First-principles data

r2SCAN run on FeAl6 in Cmcm finished: resistivity at 300 K = 41.0 μΩ cm